## BaNbS3 [Pm-3m]
r2SCAN results
imaginary part of the interband dielectric function at 3 eV: 13
imaginary part of the interband dielectric function at 5 eV: 4.4

## Cu2Zn7Ga2 [C2/m]
r2SCAN results
imaginary part of the interband dielectric function at 3 eV: 11
imaginary part of the interband dielectric function at 5 eV: 3.5

## FeAuAl2 [P4/mmm]
r2SCAN results
imaginary part of the interband dielectric function at 3 eV: 13
imaginary part of the interband dielectric function at 5 eV: 9.7

## AcCuGa6 [P4/mmm]
r2SCAN results
imaginary part of the interband dielectric function at 0.5 eV: 130
imaginary part of the interband dielectric function at 0.75 eV: 58
imaginary part of the interband dielectric function at 1 eV: 37
imaginary part of the interband dielectric function at 1.25 eV: 30
imaginary part of the interband dielectric function at 1.5 eV: 25
imaginary part of the interband dielectric function at 2 eV: 24

## Hf4ZnGaC2 [P-6m2]
r2SCAN results
imaginary part of the interband dielectric function at 3 eV: 11
imaginary part of the interband dielectric function at 5 eV: 6.8

## CaYCu2 [Amm2]
r2SCAN results
imaginary part of the interband dielectric function at 3 eV: 5.7
imaginary part of the interband dielectric function at 5 eV: 3.8

## ScPdAg [Cmcm]
r2SCAN results
imaginary part of the interband dielectric function at 3 eV: 9.2
imaginary part of the interband dielectric function at 5 eV: 11

## Y8P3SeS4 [R-3m]
r2SCAN results
imaginary part of the interband dielectric function at 0.5 eV: 41
imaginary part of the interband dielectric function at 0.75 eV: 14
imaginary part of the interband dielectric function at 1 eV: 5.5
imaginary part of the interband dielectric function at 1.25 eV: 2.5
imaginary part of the interband dielectric function at 1.5 eV: 1.5
imaginary part of the interband dielectric function at 2 eV: 0.94